FrInBi2 (space group C2/c)
functional: r²SCAN+rVV10
Bi-site V_zz: 48.4 ×10²¹ V/m²
EFG asymmetry (Bi): 0.52
unsigned quadrupole coupling constant (QCC) of Bi: 494 MHz
highest pure quadrupole resonance frequency of bismuth: 80.6 MHz

trigonal V5S8 (space group P312)
functional: r²SCAN+rVV10
magnetization M: 0.00 μ_B/atom

Rb2CuVO4 (space group P-4)
functional: r2SCAN
magnetization M: 0.00 μ_B/atom

SiTeH2 (space group Cm)
functional: r²SCAN+rVV10
remark: doubtful: it relaxed to a cell whose proportions differ from the given one's by over 8%; without LO-TO splitting
highest optical phonon frequency at Γ: 4359 cm^-1